Calculated properties

* CsInP₂ (#20): HSE06 hybrid DFT computed band-gap energy 2.14 eV